AuGa2IrLa (space group P4/nmm) | DFT-r2SCAN | plasma frequency ωp: 4.26 eV | rms electron group velocity at EF: 4.66 ×10⁵ m/s | ρ0λ product: 13.4 ×10⁻¹⁶ Ω m² | lowest plasma frequency ωp: 2.68 eV | plasma frequency along the direction where it is highest: 4.86 eV | resistivity × MFP along the best axis: 10.4 ×10⁻¹⁶ Ω m²
Ge6Y4Zn5 (space group Cmc2_1) | DFT-r2SCAN | plasma frequency ωp: 1.32 eV | rms electron group velocity at EF: 4.07 ×10⁵ m/s | ρ0λ product: 125 ×10⁻¹⁶ Ω m² | lowest plasma frequency ωp: 0.96 eV | plasma frequency along the direction where it is highest: 1.57 eV | resistivity × MFP along the best axis: 92.4 ×10⁻¹⁶ Ω m²
Ga4Pt2RhSr (space group R-3m) | DFT-r2SCAN | plasma frequency ωp: 4.69 eV | rms electron group velocity at EF: 5.68 ×10⁵ m/s | ρ0λ product: 14.9 ×10⁻¹⁶ Ω m² | lowest plasma frequency ωp: 2.39 eV | plasma frequency along the direction where it is highest: 5.49 eV | resistivity × MFP along the best axis: 11.4 ×10⁻¹⁶ Ω m²
Ca2Ga3InPt2 (space group Cm) | DFT-r2SCAN | plasma frequency ωp: 4.89 eV | rms electron group velocity at EF: 6.72 ×10⁵ m/s | ρ0λ product: 14.6 ×10⁻¹⁶ Ω m² | lowest plasma frequency ωp: 4.06 eV | plasma frequency along the direction where it is highest: 5.43 eV | resistivity × MFP along the best axis: 12.0 ×10⁻¹⁶ Ω m²